vdW-DF-cx gives Hf$_2$TiS$_6$ (P$\bar{3}$m1, No. 164) a volume of 20.6 Å3/atom.
PBEsol predicts that CsNiS$_2$ (R$\bar{3}$m, No. 166) has a theoretical energy band gap of 0.00 eV.
r²SCAN predicts that Ag$_2$Cr$_2$VS$_6$ (C2/m, No. 12) has an absolute difference between majority- and minority-spin VBM energies of 0.02 eV and an opposite-spin CBM relative to the overall CBM of 0.54 eV.
PET-OMAD-S+D3(BJ) (machine-learned potential) gives CuNbO$_3$ (C2/m, No. 12) (+2.4% biaxial strain in (001), no Poisson relaxation) a strain energy per atom of 5.667 meV per atom and a mean in-plane normal stress in the tension-positive convention of 2.596 GPa.
r²SCAN predicts that Ni$_4$RuPt$_3$ (C2/m, No. 12) (remark: metallic, and in good metals electrons carry most of the heat) has a B/G of 2.45, a speed of longitudinal sound waves of 4.85 km s⁻¹, a transverse speed of sound of 2.49 km s⁻¹, a mean sound velocity v$_m$ of 2.79 km s⁻¹, a Debye temperature θ$_D$ of 354 K and a glass limit of κ$_{lat}$ of 0.99 W m-1 K-1.
r²SCAN+rVV10 gives an electron trapped by its own lattice distortion in MgCd$_4$S$_5$ (I$\bar{4}$, No. 82) (remark: no self-trapped carrier was found) a trapping energy E$_{trap}$ of 0.00 eV.
r²SCAN with HSE06 band edges predicts that a Cu atom occupying a Zn lattice site ($\mathrm{Cu_{Zn}}$) in ZnCN$_2$ (I$\bar{4}$2d, No. 122) (atomic chemical potentials pinned by the products of host decomposition) has a formation energy for E$_F$ in the middle of the band gap of 2.35 eV.
r²SCAN+rVV10 gives C$_8$H$_{12}$MnN$_{10}$O$_2$ (010) (Cc, No. 9) (H-terminated, with H, 2 H, C$_2$N (out of C$_2$ON$_3$), N, H, C, CN, H, ON$_2$ (out of C$_2$ON$_3$) and H beneath) an unoccupied surface-state depth (E$_c$ − E$_{ss}$) of 0.12 eV and a mean of the two principal surface stresses (tension positive) of 0.2 N/m.
r²SCAN+SOC gives BaLaAuSe$_2$S (Cmcm, No. 63) an undoped conductivity σ divided by scattering time τ at 900 K of 0.00015 ×10¹⁸ per Ω m s.
r²SCAN gives RuO$_3$ (P6$_3$22, No. 182) (remark: metallic, and in good metals electrons carry most of the heat) an electronic contribution to the thermal conductivity at 300 K (Wiedemann–Franz law) of 19 W m-1 K-1, a B/G of 1.51, a speed of longitudinal sound waves of 7.48 km s⁻¹, a transverse speed of sound of 4.44 km s⁻¹, a mean sound velocity v$_m$ of 4.92 km s⁻¹, a Debye temperature θ$_D$ of 669 K and a glass limit of κ$_{lat}$ of 1.9 W m-1 K-1.
HSE06 gives ZnAu$_2$Sn (Fm$\bar{3}$m, No. 225) (at the lattice parameters of MgAu$_2$Sn) an average DOS within approximately ±0.2 eV of the Fermi level of 0.382 states/eV per atom and a Fermi-surface average of v$_F$ of 12.80 10⁵ m/s.
r²SCAN gives LiTaO2 (R3m) an enthalpy of formation of -2.57 eV per atom.